Simulation summary

- KCdGeP2 (P-1, #2): r2SCAN+rVV10 Ge 4p orbital occupancy per atom 2.5, P 3p orbital occupancy per atom 4.1, occupied P 3p band centre relative to the VBM -2.21 eV
- half-Heusler ScAuSn (F-43m, #216), Sb-on-Sn substitution (SbSn), optimal growth conditions for forming the defect: r2SCAN with HSE06 band edges formation energy with the Fermi level at midgap 0.07 eV
- X1-Ho2SiO5, for T = 300 K: r2SCAN meta-GGA frequency at 50% cumulative lattice thermal conductivity 56 cm⁻¹, frequency at 90% cumulative lattice thermal conductivity 210 cm⁻¹
- BaMgMo2O8 (P-3m1, #164): r2SCAN shifted to the HSE06 gap long-wavelength index of refraction 1.85, optical dielectric constant 3.42, optical constant n at 589 nm 1.89, Δn(λ → ∞) 0.001, birefringence at 589 nm 0.003, Abbe number 33
- BaIrIn4 (Pmma): r2SCAN meta-GGA bulk modulus K 55 GPa
- MnAl2Te4 (I-42m, #121): r2SCAN+rVV10 and PBEsol+U 11 component of the elastic stiffness tensor in Voigt notation 52.9 GPa, 12 component of the elastic stiffness tensor in Voigt notation 36.4 GPa, 13 component of the elastic stiffness tensor in Voigt notation 23.3 GPa, 33 component of the elastic stiffness tensor in Voigt notation 45.6 GPa, 44 component of the elastic stiffness tensor in Voigt notation 20.4 GPa, 66 component of the elastic stiffness tensor in Voigt notation 32.9 GPa
- NiAsO2 (R-3m): r2SCAN+U imaginary part of the dielectric constant due to interband transitions at 0.5 eV 16, imaginary part of the dielectric constant due to interband transitions at 0.75 eV 18, imaginary part of the dielectric constant due to interband transitions at 1 eV 14, imaginary part of the dielectric constant due to interband transitions at 1.25 eV 11, imaginary part of the dielectric constant due to interband transitions at 1.5 eV 10, imaginary part of the dielectric constant due to interband transitions at 2 eV 7.2
- ZrGe2Si3N8 (Cc, #9): r2SCAN+D3(BJ)-ATM theoretical maximum gap around the Fermi energy 3.493 eV, theoretical E_LUMO − E_HOMO 3.493 eV
- Fr2CuF5 (P4/mmm, #123): optB86b-vdW mean density of states in a window of roughly ±0.2 eV centred on E_F 0.458 states/eV per atom, spin polarisation of the electronic states near the Fermi level 80.28 %, maximum site-projected spin moment 0.483 μB
- Hf3CuZn2 (P4/mmm): r2SCAN meta-GGA atomic volume 17 A^3/atom
- RbCuCoBr5 (C2/c, #15): r2SCAN+U+rVV10 principal component of the electric field gradient at the rubidium site 1.95 ×10²¹ V/m², electric field gradient asymmetry η at the rubidium nucleus 0.29, modulus of the rubidium nuclear quadrupole coupling e²Qq/h 6.31 MHz, highest NQR transition frequency for Rb 3.20 MHz, principal component of the electric field gradient at the copper site -10.9 ×10²¹ V/m², electric field gradient asymmetry η at the copper nucleus 0.11
- BiCo3O8 (C2/m): r2SCAN+U principal component of the electric field gradient at the bismuth site -44.2 ×10²¹ V/m², electric field gradient asymmetry η at the bismuth nucleus 0.04, modulus of the bismuth nuclear quadrupole coupling e²Qq/h 451 MHz, highest NQR transition frequency for Bi 75.1 MHz
- Sr3GaTi2O9 (P-3m1, #164): r2SCAN meta-GGA CIELAB lightness L* 41, CIELAB red-green coordinate a* -1, yellowness (b*) -7, CIE 1976 a,b chroma 7
- HoTi2Ga4 (101) (I4/mmm, #139), outermost layer 2 Ga, subsurface Ti: r2SCAN meta-GGA E_surf 1.4 J/m2
- chalcopyrite MgGeSb2, for T = 600 K: r2SCAN+rVV10 lattice thermal conductivity κ_L in the a direction 3.4 W/mK, phonon thermal conductivity along b 3.4 W/mK, κ_L along c 3.4 W/mK
- SrAgInF6 (P4_2nm, #102): r2SCAN meta-GGA electron density-of-states effective mass 0.55 m₀, effective density of states in the conduction band at 300 K 1e+19 per cm³, gap to the next-higher conduction band 1.17 eV, effective mass (holes) 5.6 m₀, effective hole mass for density of states calculations 24 m₀, hole effective density of states (Nv) at 300 K 2.9e+21 per cm³